DFT results

* wurtzite AlN (space group P63mc), Li on Al's site next to Li on Al's site: PBE0 (remark: Li_Al–Li_Al can rearrange into a lower defect) double acceptor level (−/2−) above Ev 2.09 eV, triple acceptor level (2−/3−) above Ev 2.57 eV
* Tb2SiCl2 (space group P-3m1), interstitial Si: DFT-HSE06 (remark: further charges may be stable; 4f levels left out) double donor level (2+/+) above Ev 0.15 eV, double donor level (2+/+) below Ec 0.03 eV, donor level (+/0) above Ev 0.19 eV, donor ionization energy (+/0) 0.00 eV
* C₁₂H₁₈Br₄ (space group Cc), Va_Br, site 4a at 0.36 0.02 0.31: DFT-HSE06 donor level (+/0) above Ev 1.02 eV, donor ionization energy (+/0) 4.34 eV, acceptor ionization energy (0/−) 2.47 eV, acceptor level (0/−) below Ec 2.89 eV
* N₆ScY₅ (space group C2/m), Zr_Y, site 4g at 0 0.34 0: DFT-HSE06 donor level (+/0) above Ev 1.07 eV, donor ionization energy (+/0) 0.00 eV
* lanthanum metaborate (space group C2/c), Ge_B, site 8f at 0.23 0.43 0.08: r²SCAN with HSE06 band edges transition level (+/−) above Ev 3.45 eV, transition level (+/−) below Ec 3.94 eV, transition level (−/3−) above Ev 6.17 eV, transition level (−/3−) below Ec 1.23 eV
* double perovskite Ba₂CaO₆Te, Ca_Ba: r²SCAN with HSE06 band edges donor level (+/0) above Ev 0.64 eV, donor ionization energy (+/0) 4.58 eV, transition level (0/2−) above Ev 4.62 eV
* disilicon dinitride oxide (space group Cmc2₁), B_Si: PBE0 donor level (+/0) above Ev 0.65 eV, acceptor ionization energy (0/−) 1.47 eV
* chalcopyrite silver aluminum ditelluride, Al_Te: DD-RSH-CAM (remark: further charges may be stable) transition level (3+/+) above Ev 0.05 eV, transition level (3+/+) below Ec 2.44 eV, donor level (+/0) above Ev 0.77 eV, donor ionization energy (+/0) 1.72 eV, acceptor ionization energy (0/−) 1.12 eV, acceptor level (0/−) below Ec 1.37 eV
* Bi₄P₆Se₁₈ (space group P-1), Cl_Se, site 2i at 0.17 0.78 0.3: r²SCAN+rVV10 with HSE06 band edges transition level (+/−) above Ev 1.45 eV, transition level (+/−) below Ec 0.60 eV
* rock-salt PbTe (space group Fm-3m), interstitial Pb: DD-RSH-CAM (remark: further charges may be stable) double donor level (2+/+) above Ev 0.93 eV, double donor level (2+/+) below Ec 0.00 eV, donor level (+/0) above Ev 0.93 eV, donor ionization energy (+/0) 0.00 eV
* O₆Si₂Ti (space group C2/c), Va_Ti: r²SCAN with HSE06 band edges (remark: further charges may be stable) transition level (2−/4−) above Ev 3.72 eV, transition level (2−/4−) below Ec 1.49 eV
* PbSb2O6-type calcium metaantimonate (space group P-31m), Va_O: DD-RSH-CAM (remark: further charges may be stable) transition level (2+/0) above Ev 4.08 eV, transition level (2+/0) below Ec 2.62 eV, acceptor ionization energy (0/−) 6.01 eV, acceptor level (0/−) below Ec 0.68 eV, double acceptor level (−/2−) above Ev 6.44 eV
* strontium titanium trioxide (space group R-3c), Eu_Sr: r²SCAN with HSE06 band edges (remark: By its imaginary polar vibration the perfect crystal would distort at 0 K, and these numbers are for the undistorted form) donor level (+/0) above Ev 2.21 eV, donor ionization energy (+/0) 1.20 eV
* BaGaHSn (space group P3m1), Si_Ga: DFT-HSE06 donor level (+/0) above Ev 0.82 eV, donor ionization energy (+/0) 0.00 eV
* MgNa₄O₆Te (space group C2), Li_Mg: DD-RSH-CAM (remark: further charges may be stable) acceptor ionization energy (0/−) 2.86 eV, acceptor level (0/−) below Ec 4.13 eV
* GaIn₇O₁₂ (space group C2/c), Va_In, site 4a at 0 0 0: r²SCAN with HSE06 band edges triple acceptor level (2−/3−) above Ev 1.89 eV, triple acceptor level (2−/3−) below Ec 0.76 eV
* Ga₂GeSe (space group I-42d), Va_Ge: DD-RSH-CAM (remark: further charges may be stable) transition level (2+/0) above Ev 0.30 eV, transition level (2+/0) below Ec 1.03 eV, transition level (0/2−) above Ev 0.79 eV, transition level (0/2−) below Ec 0.55 eV
* strontium metavanadate (space group C2/m), Oᵢ: DFT-HSE06 (remark: The perfect crystal gains by a distortion that a defect or a carrier set off in another calculation, so it is probably unstable at 0 K, and these numbers are for the undistorted form) donor level (+/0) above Ev 1.61 eV, donor ionization energy (+/0) 2.38 eV, transition level (0/2−) above Ev 2.87 eV, transition level (0/2−) below Ec 1.13 eV
* BaGeO₉Si₃ (space group P-6c2), K_Ba: DD-RSH-CAM (remark: further charges may be stable) acceptor ionization energy (0/−) 2.29 eV, acceptor level (0/−) below Ec 6.15 eV
* hexagonal trilithium phosphide (space group P6₃/mmc), Cuᵢ: r²SCAN with HSE06 band edges donor level (+/0) above Ev 1.27 eV, donor ionization energy (+/0) 0.04 eV
* CuGaSTe (space group Cc), N_Te: DFT-HSE06 acceptor ionization energy (0/−) 0.04 eV, acceptor level (0/−) below Ec 1.59 eV
* CaGeSiO5 (space group C2/c), N on O's site, site 8f at 0.19 0.43 0.91: r²SCAN with HSE06 band edges (remark: further charges may be stable) acceptor ionization energy (0/−) 2.38 eV, acceptor level (0/−) below Ec 3.34 eV
* BrGaPo (space group P2₁/c), Hᵢ: DD-RSH-CAM transition level (+/−) above Ev 1.46 eV, transition level (+/−) below Ec 1.18 eV
* tetraboron carbide (space group Cm), P_C, site 2a at 0.2 0 0.99: DFT-HSE06 transition level (+/−) above Ev 3.06 eV, transition level (+/−) below Ec 0.73 eV